r²SCAN gives Cu4 In1 Sb1 Sn2 in #139 a computed band gap of 0.0 eV.